- Mn2CrO6 [P42/mnm], double counting: following, bands: pbesol, kelvin: 600, wavelength: 633: PBEsol+DMFT at 600 K with no U on the anions, paramagnetic, from the conductivity under 0.5 eV (remark: as a metal, which may be false) plasma energy of the conductivity under 0.5 eV by DMFT 1.40 eV
- full-Heusler Co2MnSb: r2SCAN+DMFT at 600 K with no U on the anions and a fixed double counting, paramagnetic, from the conductivity under 0.5 eV plasma energy of the conductivity under 0.5 eV by DMFT 3.39 eV